Simulation summary

crystal; symmetry; functional; result
calcium manganese oxide Ca2Mn2O5; Pbam; r²SCAN+U; "bandgap pressure coefficient αP 15.3 meV/GPa; calculated dE_g/d ln V -1.83 eV; calculated direct-gap volume deformation potential aV -1.97 eV; logarithmic volume derivative of the magnetic moment 0.23; hydrostatic bulk modulus 119 GPa"
Sr4GeAs4; P-43n; r²SCAN+rVV10; "bandgap pressure coefficient αP -20.7 meV/GPa; calculated dE_g/d ln V 0.99 eV; calculated direct-gap volume deformation potential aV 0.99 eV; hydrostatic bulk modulus 47.6 GPa"